formula; space group; functional; result
BaSrZr2O6; P4/mmm; PBEsol; "cell volume V 143.7 Å³; number of atoms in the cell 10"
tetragonal La2BiO2; I4/mmm; r2SCAN; "cell volume V 236.9 Å³; number of atoms in the cell 10; volume per atom 23.69 Å³"
hexagonal Zr6CrAs2; P-62m; PBEsol; "cell volume V (9 atoms) 170.9 Å³; volume per atom 18.99 Å³"
monoclinic In4NSbAs2; Pm; PBEsol; cell volume V (Z = 1) 205.8 Å³
beta′-AgZn; -; PBE; cell volume V (Z = 1) 32.04 Å³
orthorhombic Ti4CN3; Pmmm; LDA; "cell volume V (Z = 1) 74.09 Å³; volume per atom 9.261 Å³"
ScTaF8; P21; r2SCAN+rVV10; "cell volume V 233.2 Å³; number of formula units Z 2; volume per atom 11.66 Å³"
monoclinic TaTiNbW4Cr; Cm; PBEsol; "cell volume V 248.8 Å³; number of atoms in the cell 16"
DyMnIn; Pnma; PBE; "cell volume V 275.5 Å³; number of atoms in the cell 12"
trigonal SnZrVS6; P3m1; rev-vdW-DF2; cell volume V (9 atoms) 187.8 Å³
trigonal CuNi7Sn8; P-3m1; PBEsol; cell volume V (Z = 1) 270.8 Å³
tetragonal BaCaAu2; P4/mmm; PBEsol; "cell volume V 105.2 Å³; number of formula units Z 1"
Ag2ZnCoS3; P63/mmc; r2SCAN+rVV10; "cell volume V 237.4 Å³; number of atoms in the cell 14"
orthorhombic MgSiSbAs; I2_12_12_1; HSE06; cell volume V (Z = 4) 424.8 Å³
orthorhombic ZrRhPdAu; Pmmm; r2SCAN; "cell volume V (4 atoms) 65.12 Å³; volume per atom 16.28 Å³"
monoclinic Cs2UO2(NO3)4; P2_1/c; r2SCAN+rVV10; "cell volume V 631.7 Å³; number of atoms in the cell 42"
tetragonal CoAl2; I4/mmm; r2SCAN; "cell volume V 177.6 Å³; number of formula units Z 4"
BaLaMn2Sb4; I4mm; SevenNet-0 (machine-learned potential); cell volume V (Z = 2) 461.2 Å³
tetragonal Y5Te; P4/mmm; r2SCAN; "cell volume V 186.3 Å³; number of formula units Z 1"
monoclinic Ca4Cu2Al3; C2/m; r2SCAN; cell volume V (Z = 2) 432.9 Å³
Na6O2S; P-31m; r2SCAN; "cell volume V 181.5 Å³; number of atoms in the cell 9"
cubic Pt7Cu; Fm-3m; MACE-MPA-0 (machine-learned potential); "cell volume V 486.6 Å³; number of atoms in the cell 32"
cubic Ca2Rh; Fm-3m; HISS; cell volume V (12 atoms) 334.1 Å³
monoclinic PbZn16Sn7O32; C2/m; r2SCANh; cell volume V (112 atoms) 1296 Å³
cubic DyMg3; Pm-3m; PBE; cell volume V (Z = 1) 101.6 Å³
LiCaAlF6 (LiCAF); -; PBE; cell volume V (18 atoms) 217.5 Å³
rhombohedral Fe4Co3Ge; R-3m; PBE; "cell volume V (hexagonal axes) 280.1 Å³; number of formula units Z 3"
trigonal CaZnTe2; P-31m; PBEsol; "cell volume V (Z = 3) 329.8 Å³; volume per atom 27.48 Å³"
TlAuI2; C2/m; HSE06; "cell volume V 446.2 Å³; number of formula units Z 2"
cubic ReSi; P2_13; HSE06; "cell volume V 107.6 Å³; number of atoms in the cell 8"
tetragonal BiGeSbTe4; I-4m2; PET-OMat-S (machine-learned potential); cell volume V (Z = 2) 468.5 Å³
cubic Ti6PdSb; Pm-3; PBEsol; cell volume V (Z = 1) 130.4 Å³